First-principles data

Task: estimate the r2SCAN meta-GGA result for Y4Ti3GeO14 (R-3m).
Answer: vibrational entropy S_vib at T = 50 K 31 J/(mol K), vibrational entropy S_vib at T = 100 K 106 J/(mol K), vibrational entropy S_vib at T = 200 K 275 J/(mol K), vibrational entropy S_vib at T = 298 K 427 J/(mol K), vibrational entropy S_vib at T = 600 K 757 J/(mol K) and vibrational entropy S_vib at T = 1000 K 1023 J/(mol K)